- ordered Mg0.25Cd0.25Zn0.5S in P3m1: r2SCAN cell volume V 173.9 Å³, number of atoms in the cell 8, volume per atom 21.74 Å³
- In7La4Li2MgPt2 in P1: r2SCAN cell volume V (Z = 1) 386.7 Å³
- RuAsTe in P21/c: PET-MAD-S 1.6 (machine-learned potential) cell volume V (Z = 4) 240.7 Å³
- Rb3Sb2I6Br3 in P-3m1: r²SCAN+rVV10 cell volume V (Z = 1) 580.0 Å³, volume per atom 41.43 Å³
- BaCuP in P63/mmc: PBEsol cell volume V (6 atoms) 134.4 Å³
- AsMnSbV in P3m1: PBEsol cell volume V 68.11 Å³, number of formula units Z 1
- LaPt3Zn2 in Cmmm: PBEsol cell volume V (Z = 2) 212.6 Å³
- B2F7Ga in P1: r²SCAN+D4 cell volume V 135.6 Å³, number of atoms in the cell 10, volume per atom 13.56 Å³
- SrRuFeB2 in I-4m2: HSE06 cell volume V (Z = 2) 158.8 Å³
- Ba2Mg17 in R-3m: r2SCAN cell volume V (hexagonal axes) 1517 Å³, number of formula units Z 3, volume per atom 26.62 Å³
- rocksalt SSn in Fm-3m: LDA cell volume V 184.9 Å³, number of formula units Z 4, volume per atom 23.11 Å³
- As32Cd16Ge15Te in P-4: HSEsol cell volume V 1604 Å³, number of formula units Z 1, volume per atom 25.07 Å³
- Au2NbZr5 in P-4m2: HSE06 cell volume V 161.6 Å³, number of atoms in the cell 8
- CrGa4 in Im-3m: HISS cell volume V (10 atoms) 171.9 Å³
- CoPdSb4 in P2/m: r2SCAN cell volume V 131.9 Å³, number of formula units Z 1
- Ga2Th in P6/mmm: PBE cell volume V (3 atoms) 67.23 Å³, volume per atom 22.41 Å³